Simulation summary

Task: estimate the r²SCAN result for SrIrGa2 (Cmcm, no. 63).
Answer: bare plasma frequency ω_pl 4.45 eV, RMS Fermi velocity 5.96 ×10⁵ m/s, product of resistivity and mean free path 15.9 ×10⁻¹⁶ Ω m², minimum plasma energy ħω_p 2.47 eV, largest principal plasma frequency 5.28 eV and resistivity scaling figure of merit ρλ for the best axis 12.1 ×10⁻¹⁶ Ω m²

Task: estimate the r²SCAN result for ZrCo3As2 (C2/m, no. 12).
Answer: bare plasma frequency ω_pl 1.59 eV, RMS Fermi velocity 1.84 ×10⁵ m/s, product of resistivity and mean free path 40.3 ×10⁻¹⁶ Ω m², minimum plasma energy ħω_p 1.15 eV, largest principal plasma frequency 2.02 eV and resistivity scaling figure of merit ρλ for the best axis 27.5 ×10⁻¹⁶ Ω m²